FeKO6Se2 in R-3, No. 148
functional: r2SCAN+U
calculated band gap Eg: 2.69 eV

BeF4Na2 in P2_1/c, No. 14
functional: HSE06 hybrid DFT
calculated band gap Eg: 9.21 eV

PtSe8Sn2V in P3m1, No. 156, -0.8% uniaxial strain parallel to [0001]
functional: rVV10
calculated band gap Eg: 0.00 eV

Se6Ti2Zr in C2/m, No. 12
functional: HSE06 hybrid DFT
calculated band gap Eg: 0.24 eV

BrCuN in P2_1/c, No. 14
functional: HSE06 hybrid DFT
calculated band gap Eg: 3.52 eV

Tl2BiAsTe4 in P2/m
functional: DFT-LDA
calculated band gap Eg: 0.00 eV

N8Sc5TiZr2 in I4/mmm, No. 139
functional: r2SCAN meta-GGA
calculated band gap Eg: 0.00 eV

As2BaSc2 in I4/mmm, No. 139
functional: r2SCAN meta-GGA
calculated band gap Eg: 0.00 eV

AgFO2Te in P2_1/m, No. 11
functional: r2SCAN+rVV10
calculated band gap Eg: 1.79 eV

Al2Bi2Ga3Sb3 in C2, No. 5
functional: HSE06 hybrid DFT
calculated band gap Eg: 0.50 eV

AuClO2Sr2 in R-3m, No. 166
functional: HSE06 hybrid DFT
calculated band gap Eg: 3.95 eV

AcBi8O28Ta4Y3 in P2/m, No. 10
functional: r2SCANh
calculated band gap Eg: 3.33 eV

Cu4PdZn4 in I4/mmm, No. 139
functional: r2SCAN meta-GGA
calculated band gap Eg: 0.00 eV

IrLaNa2O6 in P2_1/c, No. 14
functional: r2SCAN meta-GGA
calculated band gap Eg: 0.00 eV

Mn4TaZr in R3m, No. 160
functional: r2SCAN meta-GGA
calculated band gap Eg: 0.00 eV

Ba4BiOSb in I4mm, No. 107
functional: HSE06 hybrid DFT
calculated band gap Eg: 1.12 eV

CoF6GaTl in C2, No. 5
functional: HSE06 hybrid DFT
calculated band gap Eg: 5.12 eV

Cl2F4Tl2W in C2/m, No. 12
functional: r2SCAN+U
calculated band gap Eg: 2.61 eV

Cu8GeS6 in Pmn2_1, No. 31
functional: HSE06 hybrid DFT
calculated band gap Eg: 1.81 eV

LaH2I in R-3m
functional: r2SCAN meta-GGA
calculated band gap Eg: 2.59 eV

CaMgO8W2 in I-4, No. 82
functional: DD-RSH-CAM
calculated band gap Eg: 6.58 eV

ILaNa2O6 in R-3, No. 148, biaxially strained by +1% in the (11-20) plane
functional: DD-PBE0
calculated band gap Eg: 5.67 eV

Fe3Ir2 in I4/mmm, No. 139
functional: r2SCAN meta-GGA
calculated band gap Eg: 0.00 eV

Cl8SrY2 in P4/mmm, No. 123
functional: DD-r2SCANH
calculated band gap Eg: 6.01 eV

Pb2Ge3 in R3m
functional: r2SCAN-L
calculated band gap Eg: 0.00 eV

NNbTi in P4/nmm, No. 129
functional: DFT (PBEsol)
calculated band gap Eg: 0.00 eV

HgMgTe2 in Amm2, No. 38
functional: HSE06 hybrid DFT
calculated band gap Eg: 1.17 eV

F15FeZr3 in R-3c, No. 167
functional: HSE06 hybrid DFT
calculated band gap Eg: 5.51 eV

Rb3TeF in Pm-3m, +1% biaxial strain in the (001) plane
functional: DD-r2SCANH+SOC
calculated band gap Eg: 3.87 eV

GaPS2Se2 in P1, No. 1
functional: DFT-LDA
calculated band gap Eg: 1.76 eV

BiISe in P2_1/m, No. 11
functional: HSE06 hybrid DFT
calculated band gap Eg: 1.89 eV
experiment: BiISe (Pnma): optical gap 1.28 eV (optical absorption)

MoO8V2 in Cmm2, No. 35, -0.75% uniaxial strain parallel to [100]
functional: DD-r2SCANH
calculated band gap Eg: 2.32 eV